Simulation summary

Compound; Space group; Method; Result
LaMgPd2P2; P-3m1; r²SCAN; "La 5d projected DOS at the Fermi level (states/eV per La atom) 0.25; La 4f projected DOS at the Fermi level (states/eV per La atom) 0.083; Pd 4d projected DOS at the Fermi level (states/eV per Pd atom) 0.31; P 3p projected DOS at the Fermi level (states/eV per P atom) 0.47"
Rh3ZrHf2; P-3m1, no. 164; r²SCAN; "Hf 5d projected DOS at the Fermi level (states/eV per Hf atom) 0.63; Zr 4d projected DOS at the Fermi level (states/eV per Zr atom) 0.96; Rh 4d projected DOS at the Fermi level (states/eV per Rh atom) 0.51"
InSbSe4; P2/m, no. 10; r2SCAN+rVV10; "In 5s projected DOS at the Fermi level (states/eV per In atom) 0.001; In 5p projected DOS at the Fermi level (states/eV per In atom) 0.004; Sb 5s projected DOS at the Fermi level (states/eV per Sb atom) 0.041; Sb 5p projected DOS at the Fermi level (states/eV per Sb atom) 0.003; Se 4p projected DOS at the Fermi level (states/eV per Se atom) 0.14"
Pd3NiHf3As4; Pm, no. 6; r²SCAN; "Hf 5d projected DOS at the Fermi level (states/eV per Hf atom) 0.11; Ni 3d projected DOS at the Fermi level (states/eV per Ni atom) 0.12; Pd 4d projected DOS at the Fermi level (states/eV per Pd atom) 0.047; As 4s projected DOS at the Fermi level (states/eV per As atom) 0.003; As 4p projected DOS at the Fermi level (states/eV per As atom) 0.050"
Y4SiTeSe2; P2/m, no. 10; r2SCAN+rVV10; "Y 4d projected DOS at the Fermi level (states/eV per Y atom) 0.54; Si 3p projected DOS at the Fermi level (states/eV per Si atom) 0.10; Te 5s projected DOS at the Fermi level (states/eV per Te atom) 0.003; Te 5p projected DOS at the Fermi level (states/eV per Te atom) 0.071; Se 4p projected DOS at the Fermi level (states/eV per Se atom) 0.064"
Sn2MnTi8; Immm, no. 71; r²SCAN; "Ti 3d projected DOS at the Fermi level (states/eV per Ti atom) 0.67; Mn 3d projected DOS at the Fermi level (states/eV per Mn atom) 0.37; Sn 5s projected DOS at the Fermi level (states/eV per Sn atom) 0.006; Sn 5p projected DOS at the Fermi level (states/eV per Sn atom) 0.11"
In3PtSr; Pnma, no. 62; r²SCAN; "Sr 4d projected DOS at the Fermi level (states/eV per Sr atom) 0.31; Pt 5d projected DOS at the Fermi level (states/eV per Pt atom) 0.17; In 5s projected DOS at the Fermi level (states/eV per In atom) 0.041; In 5p projected DOS at the Fermi level (states/eV per In atom) 0.28"
RhBa2O4; I4/mmm, no. 139; r²SCAN; "Ba 5d projected DOS at the Fermi level (states/eV per Ba atom) 0.057; Rh 4d projected DOS at the Fermi level (states/eV per Rh atom) 1.47; O 2p projected DOS at the Fermi level (states/eV per O atom) 0.27"
SnLa3; I4/mmm, no. 139; r²SCAN; "La 5d projected DOS at the Fermi level (states/eV per La atom) 1.06; La 4f projected DOS at the Fermi level (states/eV per La atom) 0.13; Sn 5s projected DOS at the Fermi level (states/eV per Sn atom) 0.025; Sn 5p projected DOS at the Fermi level (states/eV per Sn atom) 0.27"
Ni2CaSb2; I4/mmm, no. 139; r²SCAN; "Ca 3d projected DOS at the Fermi level (states/eV per Ca atom) 0.27; Ni 3d projected DOS at the Fermi level (states/eV per Ni atom) 0.55; Sb 5s projected DOS at the Fermi level (states/eV per Sb atom) 0.035; Sb 5p projected DOS at the Fermi level (states/eV per Sb atom) 0.30"
Zr3InN; C2/m; r²SCAN; "Zr 4d projected DOS at the Fermi level (states/eV per Zr atom) 0.48; In 5s projected DOS at the Fermi level (states/eV per In atom) 0.030; In 5p projected DOS at the Fermi level (states/eV per In atom) 0.23; N 2p projected DOS at the Fermi level (states/eV per N atom) 0.035"
LaNi2SbP; P4/nmm; r²SCAN; "La 5d projected DOS at the Fermi level (states/eV per La atom) 0.28; La 4f projected DOS at the Fermi level (states/eV per La atom) 0.083; Ni 3d projected DOS at the Fermi level (states/eV per Ni atom) 0.48; Sb 5s projected DOS at the Fermi level (states/eV per Sb atom) 0.019; Sb 5p projected DOS at the Fermi level (states/eV per Sb atom) 0.32; P 3p projected DOS at the Fermi level (states/eV per P atom) 0.18"
RhNiAsO6; P-31c, no. 163; r2SCAN+U; "Ni 3d projected DOS at the Fermi level (states/eV per Ni atom) 0.023; Rh 4d projected DOS at the Fermi level (states/eV per Rh atom) 0.50; As 4s projected DOS at the Fermi level (states/eV per As atom) 0.011; As 4p projected DOS at the Fermi level (states/eV per As atom) 0.007; O 2p projected DOS at the Fermi level (states/eV per O atom) 0.11"
AmLi3As2; P-3m1, no. 164; r²SCAN; "Am 6d projected DOS at the Fermi level (states/eV per Am atom) 0.20; Am 5f projected DOS at the Fermi level (states/eV per Am atom) 1.80; As 4s projected DOS at the Fermi level (states/eV per As atom) 0.008; As 4p projected DOS at the Fermi level (states/eV per As atom) 0.49"
CuZrSc; Fmmm, no. 69; r²SCAN; "Sc 3d projected DOS at the Fermi level (states/eV per Sc atom) 0.36; Zr 4d projected DOS at the Fermi level (states/eV per Zr atom) 0.68; Cu 3d projected DOS at the Fermi level (states/eV per Cu atom) 0.049"
Y8Si3Te3S; R-3m, no. 166; r2SCAN+rVV10; "Y 4d projected DOS at the Fermi level (states/eV per Y atom) 0.60; Si 3p projected DOS at the Fermi level (states/eV per Si atom) 0.10; Te 5s projected DOS at the Fermi level (states/eV per Te atom) 0.002; Te 5p projected DOS at the Fermi level (states/eV per Te atom) 0.061; S 3p projected DOS at the Fermi level (states/eV per S atom) 0.017"
MnNi3Al4; P4/mmm; r²SCAN; "Mn 3d projected DOS at the Fermi level (states/eV per Mn atom) 0.75; Ni 3d projected DOS at the Fermi level (states/eV per Ni atom) 0.45; Al 3p projected DOS at the Fermi level (states/eV per Al atom) 0.23"
Zn6Co; Cmmm, no. 65; r²SCAN; "Co 3d projected DOS at the Fermi level (states/eV per Co atom) 0.88; Zn 3d projected DOS at the Fermi level (states/eV per Zn atom) 0.007"
Ce9Ni26P12; P-6m2; r²SCAN; "Ce 5d projected DOS at the Fermi level (states/eV per Ce atom) 0.52; Ce 4f projected DOS at the Fermi level (states/eV per Ce atom) 1.47; Ni 3d projected DOS at the Fermi level (states/eV per Ni atom) 0.57; P 3p projected DOS at the Fermi level (states/eV per P atom) 0.30"
Ca3Rh4Ge4; I-43m; r²SCAN; "Ca 3d projected DOS at the Fermi level (states/eV per Ca atom) 0.27; Rh 4d projected DOS at the Fermi level (states/eV per Rh atom) 0.37; Ge 4s projected DOS at the Fermi level (states/eV per Ge atom) 0.040; Ge 4p projected DOS at the Fermi level (states/eV per Ge atom) 0.33"
Mn4VSc; R3m, no. 160; r²SCAN; "Sc 3d projected DOS at the Fermi level (states/eV per Sc atom) 0.62; V 3d projected DOS at the Fermi level (states/eV per V atom) 0.55; Mn 3d projected DOS at the Fermi level (states/eV per Mn atom) 0.54"
CuRhCoTi; Pmmm, no. 47; r²SCAN; "Ti 3d projected DOS at the Fermi level (states/eV per Ti atom) 0.22; Co 3d projected DOS at the Fermi level (states/eV per Co atom) 0.70; Rh 4d projected DOS at the Fermi level (states/eV per Rh atom) 0.28; Cu 3d projected DOS at the Fermi level (states/eV per Cu atom) 0.080"
PtNi4Fe3; Pmma, no. 51; r²SCAN; "Fe 3d projected DOS at the Fermi level (states/eV per Fe atom) 0.41; Ni 3d projected DOS at the Fermi level (states/eV per Ni atom) 0.44; Pt 5d projected DOS at the Fermi level (states/eV per Pt atom) 0.36"
Pt3MgBa2Sb4; P-4m2, no. 115; r2SCAN+rVV10; "Ba 5d projected DOS at the Fermi level (states/eV per Ba atom) 0.21; Pt 5d projected DOS at the Fermi level (states/eV per Pt atom) 0.26; Sb 5s projected DOS at the Fermi level (states/eV per Sb atom) 0.026; Sb 5p projected DOS at the Fermi level (states/eV per Sb atom) 0.32"
Sn3Pt4Sr2Sb; P-4m2, no. 115; r²SCAN; "Sr 4d projected DOS at the Fermi level (states/eV per Sr atom) 0.39; Pt 5d projected DOS at the Fermi level (states/eV per Pt atom) 0.29; Sn 5s projected DOS at the Fermi level (states/eV per Sn atom) 0.068; Sn 5p projected DOS at the Fermi level (states/eV per Sn atom) 0.51; Sb 5s projected DOS at the Fermi level (states/eV per Sb atom) 0.062; Sb 5p projected DOS at the Fermi level (states/eV per Sb atom) 0.28"
GaPd2Ba2; C2/c, no. 15; r²SCAN; "Ba 5d projected DOS at the Fermi level (states/eV per Ba atom) 0.27; Pd 4d projected DOS at the Fermi level (states/eV per Pd atom) 0.13; Ga 4s projected DOS at the Fermi level (states/eV per Ga atom) 0.029; Ga 4p projected DOS at the Fermi level (states/eV per Ga atom) 0.39"
BiInCa2As; P2_1/m, no. 11; r2SCAN+rVV10; "Ca 3d projected DOS at the Fermi level (states/eV per Ca atom) 0.10; In 5s projected DOS at the Fermi level (states/eV per In atom) 0.075; In 5p projected DOS at the Fermi level (states/eV per In atom) 0.19; Bi 6s projected DOS at the Fermi level (states/eV per Bi atom) 0.028; Bi 6p projected DOS at the Fermi level (states/eV per Bi atom) 0.28; As 4s projected DOS at the Fermi level (states/eV per As atom) 0.003"
YScAu4Zn2; R-3m; r²SCAN; "Y 4d projected DOS at the Fermi level (states/eV per Y atom) 0.82; Sc 3d projected DOS at the Fermi level (states/eV per Sc atom) 0.90; Au 5d projected DOS at the Fermi level (states/eV per Au atom) 0.068; Zn 3d projected DOS at the Fermi level (states/eV per Zn atom) 0.006"
Nb14S5; Pnma, no. 62; r²SCAN; "Nb 4d projected DOS at the Fermi level (states/eV per Nb atom) 0.60; S 3p projected DOS at the Fermi level (states/eV per S atom) 0.066"
PdFeNb6; I4/mmm, no. 139; r²SCAN; "Nb 4d projected DOS at the Fermi level (states/eV per Nb atom) 0.93; Fe 3d projected DOS at the Fermi level (states/eV per Fe atom) 0.87; Pd 4d projected DOS at the Fermi level (states/eV per Pd atom) 0.51"
PtRh2CoLa6; R3, no. 146; r²SCAN; "La 5d projected DOS at the Fermi level (states/eV per La atom) 0.73; La 4f projected DOS at the Fermi level (states/eV per La atom) 0.080; Co 3d projected DOS at the Fermi level (states/eV per Co atom) 0.36; Rh 4d projected DOS at the Fermi level (states/eV per Rh atom) 0.17; Pt 5d projected DOS at the Fermi level (states/eV per Pt atom) 0.10"
PdRu2La6; C2/m, no. 12; r²SCAN; "La 5d projected DOS at the Fermi level (states/eV per La atom) 1.04; La 4f projected DOS at the Fermi level (states/eV per La atom) 0.085; Ru 4d projected DOS at the Fermi level (states/eV per Ru atom) 0.22; Pd 4d projected DOS at the Fermi level (states/eV per Pd atom) 0.061"